DFT results

Q: What does DFT (PBE) give for Br9 Sb2 Tl3 (P321)?
A: The cell volume (14 atoms) is 554.3 Å³.

Q: What does PET-OMat-S (machine-learned potential) give for Pb2 Se1 Sn3 Te4 (C2/m)?
A: The cell volume is 656.8 Å³ and the number of formula units Z is 2.

Q: What does r2SCAN+SOC give for Ag1 Ga1 Hg2 S2 Se2 (Cm)?
A: The cell volume is 406.1 Å³ and the number of formula units Z is 2.

Task: estimate the SCAN result for MnAl2O4 spinel.
Answer: cell volume 547.1 Å³ and number of atoms in the cell 56

Task: estimate the r2SCAN+rVV10 result for C3 F1 La2 Na1 O9 (P-6m2).
Answer: cell volume 192.5 Å³, number of formula units Z 1 and volume per atom 12.03 Å³

Q: What does r2SCAN meta-GGA give for B20 CoSi (P213)?
A: The cell volume is 84.21 Å³ and the number of formula units Z is 4.

Task: estimate the PET-OMat-S (machine-learned potential) result for Ho1 Pd2 Si2 (I4/mmm).
Answer: cell volume (Z = 2) 170.8 Å³

Q: What does r2SCAN meta-GGA give for O2 Sn1 (Ibam)?
A: The cell volume is 613.0 Å³, the number of formula units Z is 12 and the volume per atom is 17.03 Å³.

Task: estimate the r2SCAN meta-GGA result for hexagonal perovskite BaNiO3.
Answer: cell volume (Z = 2) 132.1 Å³

Task: estimate the DFT (PBEsol) result for Fe13 Ge3 (Pm-3m).
Answer: cell volume 178.2 Å³ and number of atoms in the cell 16

Task: estimate the r2SCAN meta-GGA result for Ag5 O2 (R-3m).
Answer: cell volume (hexagonal axes) 404.7 Å³ and number of atoms in the cell 21

Task: estimate the r2SCAN+rVV10 result for In2 Mo1 O6 (P321).
Answer: cell volume (27 atoms) 326.7 Å³ and volume per atom 12.10 Å³

Task: estimate the r2SCAN meta-GGA result for β1-Ni3Si.
Answer: cell volume (Z = 1) 41.60 Å³ and volume per atom 10.40 Å³

Task: estimate the r2SCAN meta-GGA result for Cs2CdSn (Cmcm).
Answer: cell volume 749.1 Å³, number of formula units Z 4 and volume per atom 46.82 Å³

Q: What does r2SCAN+U give for Rb2Mn5O9 (P-3m1)?
A: The cell volume is 219.2 Å³ and the number of atoms in the cell is 16.

Task: estimate the PET-OMat-S+D3(BJ) (machine-learned potential) result for Ba1 Mg1 O6 Ti2 (Amm2).
Answer: cell volume (20 atoms) 250.6 Å³ and volume per atom 12.53 Å³